At the r2SCAN level, syngenite (K2Ca(SO4)2·H2O) shows a mean phonon frequency (K) of 121 cm-1, a mean phonon frequency (Ca) of 203 cm-1, a mean phonon frequency (H) of 1707 cm-1, a mean phonon frequency (S) of 681 cm-1 and a mean phonon frequency (O) of 481 cm-1.
At the SevenNet-l3i5+D3(BJ) (machine-learned potential) level, C24H15F6O8PS8 [P-1] shows a formation energy of -0.5 eV/atom.
At the r2SCAN level, SnNi8La3 [R3m] shows a net spin moment (with spin-orbit coupling) of 0.50 μB per formula unit.
At the r2SCAN+rVV10 level, ZnTe [Cmcm] shows a permittivity at 633 nm (ε1) of 14 and a permittivity at 633 nm (ε2) of 3.7.